According to GGA-PBEsol, Ni<sub>2</sub>GaS<sub>3</sub> [Cc, #9] has a conventional cell volume of 399.1 Å³ and a number of formula units Z of 4. According to r²SCAN, K<sub>2</sub>Li<sub>2</sub>GeO<sub>4</sub> [P-1, #2] has a conventional cell volume (Z = 2) of 249.5 Å³ and a volume per atom of 13.86 Å³. According to r2SCAN+rVV10, NiB<sub>36</sub>N<sub>36</sub> [P3m1, #156] has a conventional cell volume of 656.3 Å³ and a number of formula units Z of 1. At the GGA-PBEsol level, Sc<sub>4</sub>N<sub>3</sub>F<sub>3</sub> [C2, #5] shows a conventional cell volume of 253.4 Å³ and a number of formula units Z of 2. According to HISS, Sc4SnSe2S [Imma] has a conventional cell volume (Z = 4) of 667.0 Å³. At the rigid-ion Morse (force field) level, Al<sub>2</sub>SnO<sub>5</sub> [Pnma, #62] shows a conventional cell volume (32 atoms) of 363.4 Å³. At the r²SCAN level, Ti3InN [Pm-3m] shows a conventional cell volume of 73.41 Å³ and a number of formula units Z of 1. According to r2SCAN+rVV10, Li4Sn [R-3m] has a conventional cell volume (hexagonal axes, Z = 3) of 266.8 Å³.